Computed values

r²SCAN gives Ba3InGe in C2/m an energy above hull of 104 meV/atom, a cohesive energy of 2.99 eV/atom and a density of 4.96 g/cm³.
r2SCAN+U gives rhombohedral lanthanum nickel manganese oxide in R-3, #148 an energy above hull of 0.0 meV/atom and a density of 6.96 g/cm³.
r²SCAN predicts that Li2BeTiO4 in I-4 has an energy above hull of 80 meV/atom, a cohesive energy of 5.69 eV/atom and a density of 2.88 g/cm³.
r2SCAN+rVV10 gives C$_{19}$H$_{18}$O in C2, #5 an energy above hull of 167 meV/atom, a cohesive energy of 5.09 eV/atom and a density of 1.31 g/cm³.
r2SCAN+rVV10 gives C$_{14}$H$_7$N$_4$O$_{12}$Rb in P-1, #2 an energy above hull of 505 meV/atom, a cohesive energy of 5.06 eV/atom and a density of 2.00 g/cm³.
r2SCAN+U predicts that La$_2$NiPuO$_8$ in P-1, #2 has an energy above hull of 130 meV/atom, a density of 6.92 g/cm³ and a formation energy with spin-orbit coupling of -2.731 eV/atom.
r2SCAN+U predicts that Ag$_2$NiGaF$_8$ in P2/m, #10 has an energy above hull of 55 meV/atom and a density of 5.12 g/cm³.
r2SCAN+U predicts that Rb$_3$AgCu$_2$F$_9$ in P-1, #2 has an energy above hull of 21 meV/atom and a density of 4.99 g/cm³.
r2SCAN+U gives K$_5$V$_3$F$_{14}$ in Cccm, #66 an energy above hull of 0.0 meV/atom and a density of 3.03 g/cm³.
r2SCAN+rVV10 gives Cs6Au3Br2Cl in C2/m an energy above hull of 78 meV/atom, a cohesive energy of 2.86 eV/atom, a density of 4.83 g/cm³ and a formation energy with spin-orbit coupling of -1.126 eV/atom.
r2SCAN+rVV10 predicts that CsRbAuCl in R3m, #160 has an energy above hull of 73 meV/atom, a cohesive energy of 2.91 eV/atom, a density of 4.64 g/cm³ and a formation energy with spin-orbit coupling of -1.195 eV/atom.
r2SCAN+rVV10 gives SrAuScTe$_3$ in Pnma, #62 an energy above hull of 21 meV/atom, a cohesive energy of 4.19 eV/atom, a density of 6.88 g/cm³ and a formation energy with spin-orbit coupling of -1.268 eV/atom.
r²SCAN predicts that Rb$_4$Zn$_2$SnGe in Amm2, #38 has an energy above hull of 0.0 meV/atom, a cohesive energy of 1.84 eV/atom, a density of 3.71 g/cm³ and a formation energy with spin-orbit coupling of -0.210 eV/atom.
r2SCAN+rVV10 gives BaAg$_2$GeSe$_2$S$_2$ in C2, #5 an energy above hull of 7 meV/atom, a cohesive energy of 3.90 eV/atom and a density of 5.44 g/cm³.
r2SCAN+U gives FeSn$_2$F$_6$ in P2$_1$/c, #14 an energy above hull of 35 meV/atom, a density of 3.96 g/cm³ and a formation energy with spin-orbit coupling of -2.418 eV/atom.
r2SCAN+rVV10 predicts that RbSc$_2$Cl$_6$ in C2/m, #12 has an energy above hull of 21 meV/atom, a cohesive energy of 4.32 eV/atom and a density of 2.42 g/cm³.
r2SCAN+rVV10 predicts that PrO(NO$_3$) in Aem2, #39 (remark: 4f levels left out) has an energy above hull of 37 meV/atom and a density of 4.63 g/cm³.
r2SCAN+rVV10 predicts that Nd[B(OH)$_4$](SO$_4$)·2H$_2$O in P2$_1$/m, #11 (remark: 4f levels left out) has an energy above hull of 4 meV/atom and a density of 3.02 g/cm³.
r2SCAN+U gives Rb$_2$TlMo$_3$F$_{12}$ in C2/m, #12 an energy above hull of 16 meV/atom, a density of 4.36 g/cm³ and a formation energy with spin-orbit coupling of -2.761 eV/atom.
r²SCAN predicts that Li3Mg2F7 in Cmc21 has an energy above hull of 35 meV/atom, a cohesive energy of 4.66 eV/atom and a density of 2.87 g/cm³.
r²SCAN predicts that Sr$_2$ZnO$_3$ in Pnma, #62 has an energy above hull of 6 meV/atom, a cohesive energy of 4.80 eV/atom and a density of 5.47 g/cm³.
r²SCAN predicts that SmPN$_3$ in C2/c, #15 (remark: 4f levels left out) has an energy above hull of 251 meV/atom and a density of 5.92 g/cm³.
r²SCAN predicts that GdYScSbO$_7$ in Imma, #74 has an energy above hull of 0.0 meV/atom, a cohesive energy of 6.35 eV/atom, a density of 6.22 g/cm³ and a formation energy with spin-orbit coupling of -3.199 eV/atom.
When Y(OH)3 (hexagonal, P63/m) is measured, the density is 3.81 g/cm³. r²SCAN gives Y(OH)$_3$ (yttrium(III) hydroxide) in R-3, #148 an energy above hull of 19 meV/atom, a cohesive energy of 4.89 eV/atom and a density of 3.22 g/cm³.